Calculated properties

| formula | space group | theory | remark | result |
|---|---|---|---|---|
| HfTi<sub>3</sub>Se<sub>8</sub> | P1, #1 | HSE06 hybrid DFT | - | cell volume V (12 atoms) 248.3 Å³ |
| TiAgCu<sub>4</sub> | F-43m, #216 | DFT-LDA | - | unit cell volume 300.4 Å³; number of atoms in the cell 24 |
| La3Rh4Ge4 | Immm | GGA-PBEsol | - | unit cell volume 438.9 Å³; number of formula units Z 2 |
| Zr3Co4Sn | R-3m | r2SCAN meta-GGA | - | volume of the conventional unit cell (hexagonal axes, 24 atoms) 384.7 Å³ |
| Hf5Ni3 | P4/mmm | GGA-PBEsol | - | cell volume V (Z = 1) 135.0 Å³; volume per atom 16.87 Å³ |
| BaSrTi2O6 | Imm2 | rigid-ion Morse (force field) | doubtful | cell volume 249.2 Å³; number of atoms in the cell 20; volume per atom 12.46 Å³ |
| NbZrTa<sub>2</sub>Ge<sub>2</sub> | I4mm, #107 | r2SCAN meta-GGA | - | unit cell volume (Z = 2) 215.4 Å³; volume per atom 17.95 Å³ |
| Mg<sub>3</sub>Pt<sub>5</sub> | Cmmm, #65 | r2SCAN meta-GGA | - | unit cell volume (Z = 2) 245.4 Å³; volume per atom 15.34 Å³ |
| monoclinic barium bismuthate | C2/m, #12 | r2SCANh | - | conventional cell volume 328.4 Å³; number of formula units Z 4 |
| Ba<sub>2</sub>UHfO<sub>6</sub> | Fm-3m, #225 | r2SCAN meta-GGA | - | conventional cell volume (Z = 4) 643.2 Å³ |
| GaAlP<sub>2</sub> | P3m1, #156 | r2SCAN+D4 | - | unit cell volume 80.85 Å³; number of formula units Z 1; volume per atom 20.21 Å³ |
| Li8PbO6 | R-3 | PET-OMat-S+D3(BJ) (machine-learned potential) | - | volume of the conventional unit cell (hexagonal axes) 407.2 Å³; number of atoms in the cell 45; volume per atom 9.050 Å³ |
| Cd<sub>6</sub>SSe<sub>2</sub>Te<sub>3</sub> | Pmm2, #25 | r2SCAN meta-GGA | - | unit cell volume 375.5 Å³; number of atoms in the cell 12; volume per atom 31.30 Å³ |
| Mg<sub>3</sub>MnNi<sub>2</sub> | Fd-3m, #227 | r2SCAN meta-GGA | - | cell volume V 1504 Å³; number of formula units Z 16; volume per atom 15.67 Å³ |
| Mo4Al | I4/m | r2SCAN meta-GGA | - | unit cell volume (10 atoms) 154.2 Å³ |
| NaBCl<sub>4</sub> | Cmcm, #63 | PET-MAD-S 1.6 (machine-learned potential) | - | unit cell volume 574.0 Å³; number of formula units Z 4; volume per atom 23.92 Å³ |